Computed values

| Compound | Space group | Method | Compression modulus [GPa] |
|---|---|---|---|
| NaLiB2N2H10 | P-1 | r2SCAN+rVV10 | 17 |